DFT results

V5Ga4 [I4/mmm] by DFT-r2SCAN → net moment per formula unit 0.00 μB
tetragonal RbFeIrAs2 [I-4m2] by optB88-vdW → net moment per formula unit 0.30 μB
monoclinic In2CrTe4 [C2] by DFT-r2SCAN (remark: the magnetic order is undecided) → net moment per formula unit 0.00 μB
NiClBr [R3m] by PBE+D2 (remark: other calculations of this phase find no net moment) → net moment per formula unit 2.00 μB